[EAM (force field)] TaCoNiPt in F4̄3m, cubic: volume of the conventional unit cell = 213.7 Å³, number of atoms in the cell = 16
[SG4] Sc₂RhPd in Fm3̄m, cubic: volume of the conventional unit cell (16 atoms) = 270.0 Å³, volume per atom = 16.87 Å³
[LDA] YB₄ in P4/mbm, tetragonal: volume of the conventional unit cell = 195.0 Å³, number of atoms in the cell = 20, volume per atom = 9.751 Å³
[r2SCAN] Au2CdO4 in I41/a: volume of the conventional unit cell (28 atoms) = 358.3 Å³
[PET-MAD-S 1.6 (machine-learned potential)] TaC in R3m, rhombohedral: volume of the conventional unit cell (hexagonal axes) = 922.4 Å³, number of atoms in the cell = 66
[r2SCAN] Rb4Au5 in R-3m: volume of the conventional unit cell (hexagonal axes, Z = 6) = 1763 Å³, volume per atom = 32.65 Å³
[B3LYP] Ta₄Rh₄Ga₂BiSb in I4̄, tetragonal: volume of the conventional unit cell (Z = 2) = 464.4 Å³
[PBEsol] SbBiN₂O in Cc, monoclinic: volume of the conventional unit cell (Z = 4) = 318.1 Å³